DFT results

## YScFe2CGe2 (Cm)
PBEsol+DMFT results
electronic specific-heat coefficient γ: 10.682 mJ/(mol K²)

## NbV5N3 (Cm)
PBEsol+DMFT results
electronic specific-heat coefficient γ: 14.661 mJ/(mol K²)

## Ti3NiS6 (R-3), -0.8% biaxial strain in the (0001) plane
PBEsol+DMFT results
electronic specific-heat coefficient γ: 11.58 mJ/(mol K²)
expt.: unstrained Ni0.3333TiS2 (alloy): Sommerfeld coefficient 10 mJ/(mol K²)

## Ru5Co4Ni (P4/m)
PBEsol+DMFT results
electronic specific-heat coefficient γ: 59.30 mJ/(mol K²)